Simulation summary

[PBEsol] CuY (space group Pm-3m): conventional cell volume = 39.91 Å³, number of atoms in the cell = 2
[HSE06] Ga2At3 (space group I41/amd): conventional cell volume (20 atoms) = 753.8 Å³
[HSE06+D3(BJ)] C2N2Se (space group Cmce): conventional cell volume = 816.8 Å³, number of formula units Z = 8
[PBEsol] ScPt3Ga3 (space group R-3): conventional cell volume (hexagonal axes, Z = 6) = 682.9 Å³
[HSE06+D3] bcc rubidium: conventional cell volume (2 atoms) = 170.0 Å³
[PBE+D3(BJ)] ordered Mo0.5W0.5Se2 (space group C2/m): conventional cell volume = 475.1 Å³, number of atoms in the cell = 24
[PBEsol] WSiC2 (space group P3m1): conventional cell volume = 46.18 Å³, number of formula units Z = 1
[r2SCAN+U] RhMoO4 (space group Cmmm): conventional cell volume = 130.3 Å³, number of atoms in the cell = 12, volume per atom = 10.86 Å³
[r²SCAN] Pt3Au2 (space group R-3m): conventional cell volume (hexagonal axes) = 242.1 Å³, number of atoms in the cell = 15
[r²SCAN] Ba2ReMnH6 (space group Fm-3m): conventional cell volume (40 atoms) = 534.4 Å³, volume per atom = 13.36 Å³
[GFN1-xTB (tight binding)] SnSi4C5 (space group I-4m2): conventional cell volume = 233.2 Å³, number of formula units Z = 2
[PBEsol] Al5Sb3Se3 (space group Pmm2): conventional cell volume (11 atoms) = 309.4 Å³, volume per atom = 28.13 Å³
[r²SCAN] CeMgTl (space group P-62m): conventional cell volume = 251.1 Å³, number of atoms in the cell = 9
[revTPSS] TiRu3Al2 (space group P-3m1): conventional cell volume = 162.8 Å³, number of formula units Z = 2, volume per atom = 13.57 Å³
[r2SCAN+U] Rb2TlV2F7 (space group I4/mmm): conventional cell volume (24 atoms) = 388.1 Å³
[MS-B86bl] Nb3Cu4 (space group I4/mmm): conventional cell volume (14 atoms) = 203.4 Å³